Calculated properties

Q: What does r2SCAN+rVV10 with HSE06 band edges give for a V(Te) center in Hg₂CdTe₃ (Cc, no. 9) (4a site (0.37, 0.42, 0.12), most favorable growth conditions for the defect) (remark: further charges may be stable)?
A: The formation energy with Fermi level at valence band top (charge +2) is 0.70 eV and the formation energy with Fermi level at valence band top (charge 0) is 1.28 eV.

Task: estimate the r2SCAN with HSE06 band edges result for a Ni(Mg) center in MgBe₂S₃ (Cc, no. 9) (defect formation energy minimized over growth conditions).
Answer: formation energy with Fermi level at valence band top (charge +2) 0.03 eV, formation energy with Fermi level at valence band top (charge +1) -0.40 eV, formation energy with Fermi level at valence band top (charge 0) 0.18 eV, formation energy with Fermi level at valence band top (charge -1) 2.93 eV and formation energy with Fermi level at valence band top (charge -2) 7.37 eV

Q: What does r2SCAN+rVV10 with HSE06 band edges give for Ho on In's site in In2AsP (I-42d) (in the growth that favours it most)?
A: The formation energy with Fermi level at valence band top (charge 0) is 1.69 eV.

Task: estimate the r2SCAN with HSE06 band edges result for interstitial H in CaP2O6 (Cc) (in the growth that favours it most).
Answer: formation energy with Fermi level at valence band top (charge +1) -2.35 eV and formation energy with Fermi level at valence band top (charge -1) 6.59 eV

Task: estimate the r2SCAN with HSE06 band edges result for a Cl(O) center in zinc silicate phase II (defect formation energy minimized over growth conditions).
Answer: formation energy with Fermi level at valence band top (charge +1) -1.24 eV and formation energy with Fermi level at valence band top (charge 0) 3.44 eV

Q: What does r2SCAN with HSE06 band edges give for a S(O) center in zircon-type terbium orthophosphate (defect formation energy minimized over growth conditions) (remark: further charges may be stable)?
A: The formation energy with Fermi level at valence band top (charge -2) is 14.34 eV.

Q: What does r2SCAN with HSE06 band edges give for a V(Ca) center in double perovskite NaCa₂IO₆ (chemical potential limit: equilibrium with host decomposition phases)?
A: The formation energy with Fermi level at valence band top (charge +3) is 2.52 eV, the formation energy with Fermi level at valence band top (charge +2) is 2.89 eV, the formation energy with Fermi level at valence band top (charge +1) is 3.67 eV, the formation energy with Fermi level at valence band top (charge -1) is 5.72 eV and the formation energy with Fermi level at valence band top (charge -2) is 7.92 eV.

Q: What does r2SCAN+rVV10 with HSE06 band edges give for a Hg(Mg) center in Mg₂HgSe₃ (Cc, no. 9) (4a site (0, 0.08, 0), most favorable growth conditions for the defect)?
A: The formation energy with Fermi level at valence band top (charge +2) is -0.31 eV, the formation energy with Fermi level at valence band top (charge +1) is 0.09 eV and the formation energy with Fermi level at valence band top (charge 0) is 0.05 eV.